Cs3Rb2AuBi2 (R-3m, #166) by r2SCAN+rVV10 -> volume of the unit cell (hexagonal axes, Z = 3) 1049 Å³
VO(AsO4) (C2, #5) by r2SCAN+rVV10 -> volume of the conventional unit cell 160.4 Å³, number of formula units Z 2
Cu2InAlO4 (C2/m, #12) by DFT (PBEsol) -> volume of the conventional unit cell 188.8 Å³, number of atoms in the cell 16, volume per atom 11.80 Å³
Pr3Re2O9 (P-1, #2) by DFT (r2SCAN) -> conventional cell volume (28 atoms) 381.6 Å³